Simulation summary

rhombohedral K₂Hg(SeO₃)₂ (R3̄m) | r2SCAN | self-trapped hole (STH) level above Ev 1.71 eV | energy gain upon hole self-trapping 0.69 eV